Computed values

[MACE-MPA-0 (machine-learned potential)] tetragonal Ag5 Sn2 in P4/mmm: cell volume V = 148.6 Å³, number of atoms in the cell = 7
[LDA] orthorhombic Fe1 La1 O3 in Imma: cell volume V = 215.5 Å³, number of atoms in the cell = 20
[PBEsol] InAlPAs in P3m1: cell volume V = 96.07 Å³, number of atoms in the cell = 4, volume per atom = 24.02 Å³
[PET-OMAD-S (machine-learned potential)] CdHgSSe in P3m1: cell volume V = 213.7 Å³, number of formula units Z = 2
[PBE] tetragonal ordered In0.5Ga0.5S in P4/mmm: cell volume V = 83.56 Å³, number of atoms in the cell = 4
[r2SCAN+rVV10] trigonal Ga1 S5 Sn1 Ta1 in P-3: cell volume V (64 atoms) = 1383 Å³
[PBEsol] monoclinic Al2 Cd1 Sb4 Sn1 in Cm: cell volume V = 506.7 Å³, number of atoms in the cell = 16, volume per atom = 31.67 Å³
[PBE] monoclinic ordered Sn0.25Si0.75O2 in C2/m: cell volume V (24 atoms) = 216.5 Å³